At the LDA level, Ni2Co5Si2Ge2 (space group P3m1) (+2% strain applied along the [11-20] axis) shows a net magnetic moment μ of 0.1 μ_B/atom.

According to r2SCAN, Gd3Si2O6Cl5 (001) (space group C2/m) has a surface ionisation energy of 7.7 eV.

At the r2SCAN level, NbAsO4 (space group Pna21) shows a calculated density of 4.79 g/cm³, an energy above the lowest-energy combination of other phases of 32 meV atom⁻¹ and a cohesive energy (E_coh) of 5.62 eV/atom.

According to r2SCAN, Sc6BiAs2Te3 (space group C2/m) has an absorptive part of the interband relative permittivity at 0.5 eV of 42, an absorptive part of the interband relative permittivity at 0.75 eV of 15, an absorptive part of the interband relative permittivity at 1 eV of 8.8, an absorptive part of the interband relative permittivity at 1.25 eV of 9.4, an absorptive part of the interband relative permittivity at 1.5 eV of 9.8 and an absorptive part of the interband relative permittivity at 2 eV of 8.4.